Calculated properties

Pb3As2Te2S4 in R-3m, #166; r²SCAN+rVV10; cell volume V (hexagonal axes, Z = 3): 855.7 Å³; volume per atom: 25.93 Å³
Mg2CdTi3Ru3Ir3 in Imm2; AM05; cell volume V: 349.5 Å³; number of formula units Z: 2; volume per atom: 14.56 Å³
ThPtSn in F-43m; DFT (PBEsol); cell volume V: 305.8 Å³; number of atoms in the cell: 12
AlGa3As3Sb in Cm, #8; DFT (r2SCAN); cell volume V: 388.2 Å³; number of atoms in the cell: 16
ZrScP2 in R-3m, #166; N12; cell volume V (hexagonal axes): 207.2 Å³; number of formula units Z: 3
Ba2Mg9Al3 in C2/c; DFT (r2SCAN); cell volume V: 1411 Å³; number of formula units Z: 4
ZnAuLaCa in F-43m, #216; SCAN; cell volume V (Z = 4): 397.1 Å³; volume per atom: 24.82 Å³
BiLaSe in P4/nmm, #129; DFT (r2SCAN); cell volume V (6 atoms): 178.3 Å³; volume per atom: 29.71 Å³